formula, space group, system, method, remark, result, experiment
AuGa2 with Pd on 3 of 7 Au sites, -, -, r²SCAN, -, relative formation volume -0.335 %; formation energy -0.323 eV/atom; ΔE vs. competing phases 0.0036 eV/atom, -
GaNiSr₂Zn₆, R-3m, -, r²SCAN, -, energy above hull (E_hull) 67 meV per atom; E_coh per atom 2.24 eV per atom; density of states at the Fermi energy 0.44 per eV per atom; γ_band 10.5 mJ/(mol K²); density 5.73 g cm⁻³, -
V3O, I-42m, -, PBEsol+DMFT, -, electronic specific heat coefficient 8.296 mJ/(mol K²), -
K2ZrOsO6, Fm-3m, -, r²SCAN, -, energy above hull (E_hull) 0.0 meV per atom; E_coh per atom 5.48 eV per atom; density of states at the Fermi energy 0.32 per eV per atom; γ_band 7.5 mJ/(mol K²); density 5.88 g cm⁻³; heat of formation with spin-orbit effects included -2.234 eV per atom, -
RhRuTe4, P21/c, -, r²SCAN, -, energy above hull (E_hull) 33 meV per atom; E_coh per atom 3.87 eV per atom; density of states at the Fermi energy 0.61 per eV per atom; γ_band 8.64 mJ/(mol K²); density 8.77 g cm⁻³; heat of formation with spin-orbit effects included -0.389 eV per atom, -
CuN₂NiSr₂, Pmmm, -, r²SCAN, -, energy above hull (E_hull) 27 meV per atom; E_coh per atom 4.20 eV per atom; density of states at the Fermi energy 0.26 per eV per atom; γ_band 3.72 mJ/(mol K²); density 5.32 g cm⁻³, -
MoPt₉Sn₂, P4/mmm, -, r²SCAN, -, energy above hull (E_hull) 54 meV per atom; E_coh per atom 5.59 eV per atom; density of states at the Fermi energy 0.44 per eV per atom; γ_band 12.4 mJ/(mol K²); density 18.05 g cm⁻³; heat of formation with spin-orbit effects included -0.284 eV per atom, -
Ga₃InSr₃, C2/m, -, r²SCAN, -, energy above hull (E_hull) 46 meV per atom; E_coh per atom 2.84 eV per atom; density of states at the Fermi energy 0.55 per eV per atom; γ_band 9.03 mJ/(mol K²); density 4.78 g cm⁻³, -
Ge₄Rh, P3₁21, -, r²SCAN, -, energy above hull (E_hull) 96 meV per atom; E_coh per atom 4.32 eV per atom; density of states at the Fermi energy 0.29 per eV per atom; γ_band 3.40 mJ/(mol K²); density 7.49 g cm⁻³, "density 7.5 g/cm³ (experimental, not X-ray)"
Fe₂O₁₂P₃, R-3c, -, r2SCAN+U, -, constant-volume heat capacity at 50 K 58 J/(mol K); constant-volume heat capacity at 100 K 141 J/(mol K); constant-volume heat capacity at 200 K 243 J/(mol K); constant-volume heat capacity at 298 K 298 J/(mol K); constant-volume heat capacity at 600 K 374 J/(mol K); constant-volume heat capacity at 1000 K 403 J/(mol K), -
SiTiY, P4/nmm, -, r²SCAN, -, energy above hull (E_hull) 0.0 meV per atom; E_coh per atom 5.23 eV per atom; density of states at the Fermi energy 0.40 per eV per atom; γ_band 2.82 mJ/(mol K²); density 4.41 g cm⁻³, -
B₂CaCo₂, Fddd, -, r²SCAN, -, energy above hull (E_hull) 33 meV per atom; E_coh per atom 5.10 eV per atom; density of states at the Fermi energy 0.20 per eV per atom; γ_band 2.40 mJ/(mol K²); density 5.00 g cm⁻³, -
bismuth nickel oxide (BiNiO₃), R3c, -1% uniaxial strain along [0001], PBEsol+DMFT, -, electronic specific heat coefficient 12.700 mJ/(mol K²), -
"melt-quenched amorphous cobalt-hafnium-zirconium (73 at.% Co, 20 at.% Hf and 7 at.% Zr)", -, -, r²SCAN, a learned potential made the glass, vibrational entropy at 300 K 4.05 k_B per atom; zero-point energy (ZPE) 31.4 meV per atom, -
ScHf3Pt4, Pm, -, r²SCAN, -, energy above hull (E_hull) 19 meV per atom; E_coh per atom 6.96 eV per atom; density of states at the Fermi energy 0.74 per eV per atom; γ_band 13.84 mJ/(mol K²); density 15.16 g cm⁻³; heat of formation with spin-orbit effects included -1.222 eV per atom, -
Heusler ScPd2In, Fm-3m, -, r²SCAN, -, constant-volume heat capacity at 50 K 42.4 J/(mol K); constant-volume heat capacity at 100 K 74.8 J/(mol K); constant-volume heat capacity at 200 K 92.0 J/(mol K); constant-volume heat capacity at 298 K 96.0 J/(mol K); constant-volume heat capacity at 600 K 98.8 J/(mol K); constant-volume heat capacity at 1000 K 99.6 J/(mol K), -
amorphous Si57Al26Zr11B6 oxynitride with 45% N, -, -, r2SCAN+rVV10, a learned potential made the glass, vibrational entropy at 300 K 1.52 k_B per atom; zero-point energy (ZPE) 102 meV per atom, -
Ba5Gd8Zn4O21, I4/m, -, r²SCAN, -, constant-volume heat capacity at 50 K 186 J/(mol K); constant-volume heat capacity at 100 K 426 J/(mol K); constant-volume heat capacity at 200 K 699 J/(mol K); constant-volume heat capacity at 298 K 813 J/(mol K); constant-volume heat capacity at 600 K 908 J/(mol K); constant-volume heat capacity at 1000 K 935 J/(mol K), -
AgAlS2, R-3m, -, r²SCAN, -, phonon contribution to the entropy (T = 50 K) 20.0 J/(mol K); phonon contribution to the entropy (T = 100 K) 43.6 J/(mol K); phonon contribution to the entropy (T = 200 K) 86.4 J/(mol K); phonon contribution to the entropy (T = 298 K) 119.6 J/(mol K); phonon contribution to the entropy (T = 600 K) 184.4 J/(mol K); phonon contribution to the entropy (T = 1000 K) 234.4 J/(mol K), -
Zr3MoIn2C2, P3m1, -, PBEsol+DMFT, -, electronic specific heat coefficient 8.008 mJ/(mol K²), -
NiPt₂V, P4/mmm, -, r²SCAN, -, energy above hull (E_hull) 48 meV per atom; E_coh per atom 5.62 eV per atom; density of states at the Fermi energy 0.88 per eV per atom; γ_band 8.32 mJ/(mol K²); density 15.23 g cm⁻³; heat of formation with spin-orbit effects included -0.443 eV per atom, -
Co₃IrY₂, R-3m, -, PBEsol+DMFT, -, electronic specific heat coefficient 29.646 mJ/(mol K²), -
Ca2MgSbAs, Cmc21, -, r2SCAN+rVV10, -, phonon contribution to the entropy (T = 50 K) 18.0 J/(mol K); phonon contribution to the entropy (T = 100 K) 59.5 J/(mol K); phonon contribution to the entropy (T = 200 K) 127.0 J/(mol K); phonon contribution to the entropy (T = 298 K) 172.5 J/(mol K); phonon contribution to the entropy (T = 600 K) 257.5 J/(mol K); phonon contribution to the entropy (T = 1000 K) 320.5 J/(mol K), -
NbAl2Co, Fmmm, -, PBEsol+DMFT, -, electronic specific heat coefficient 17.804 mJ/(mol K²), -